{"compound": "Li3Sc2AlS6", "space_group": "C2/m", "method": "r²SCAN+SOC", "Δ_SO [eV]": 0.094, "SOC-induced valence-band spin splitting [meV]": 0.00, "k-linear spin-splitting coefficient of the valence band [eV Å]": 0.00, "CB spin splitting [meV]": 0.00, "spin-splitting coefficient α for conduction electrons [eV Å]": 0.00}
{"compound": "Sr3In2As4", "space_group": "Pnnm", "method": "r²SCAN+SOC", "Δ_SO [eV]": 0.25, "SOC-induced valence-band spin splitting [meV]": 0.00, "k-linear spin-splitting coefficient of the valence band [eV Å]": 0.00, "CB spin splitting [meV]": 0.00, "spin-splitting coefficient α for conduction electrons [eV Å]": 0.00}
{"compound": "fluorite-type HgF2", "method": "r²SCAN+SOC", "Δ_SO [eV]": 0.48, "SOC-induced valence-band spin splitting [meV]": 0.00, "k-linear spin-splitting coefficient of the valence band [eV Å]": 0.00, "CB spin splitting [meV]": 0.00, "spin-splitting coefficient α for conduction electrons [eV Å]": 0.00}
{"compound": "LiTl2AgTe4", "space_group": "I-4", "method": "r²SCAN+SOC", "Δ_SO [eV]": 0.71, "SOC-induced valence-band spin splitting [meV]": 1, "CB spin splitting [meV]": 8, "spin-splitting coefficient α for conduction electrons [eV Å]": 0.78}
{"compound": "MgSnAsP", "space_group": "Cc", "method": "r²SCAN+SOC", "Δ_SO [eV]": 0.19, "SOC-induced valence-band spin splitting [meV]": 0.00, "k-linear spin-splitting coefficient of the valence band [eV Å]": 0.19, "CB spin splitting [meV]": 0.00, "spin-splitting coefficient α for conduction electrons [eV Å]": 0.18}
{"compound": "SrLaCuSe2S", "space_group": "Cmcm", "method": "r²SCAN+SOC", "Δ_SO [eV]": 0.078, "SOC-induced valence-band spin splitting [meV]": 0.00, "k-linear spin-splitting coefficient of the valence band [eV Å]": 0.00, "CB spin splitting [meV]": 0.00, "spin-splitting coefficient α for conduction electrons [eV Å]": 0.00}
{"compound": "SrLaAgSe2S", "space_group": "Cmcm", "method": "r²SCAN+SOC", "Δ_SO [eV]": 0.16, "SOC-induced valence-band spin splitting [meV]": 0.00, "k-linear spin-splitting coefficient of the valence band [eV Å]": 0.00, "CB spin splitting [meV]": 0.00, "spin-splitting coefficient α for conduction electrons [eV Å]": 0.00}